Simulation summary

Task: estimate the hybrid DFT (HSE06) result for SrO2 (space group C2/c).
Answer: shortest O–X distance (X in the first shell) 1.478 Å and maximum first-shell bond length around oxygen 1.478 Å